Computed values

crystal & space group & method & result \\
\hline
simple cubic Ge & Pm-3m & DFT-LDA & conventional cell volume (1 atom) 18.48 Å³; volume per atom 18.48 Å³ \\
PbHgOCl$_2$ & Pmma, orthorhombic & HSE & unit-cell volume 229.4 Å³; number of formula units Z 2 \\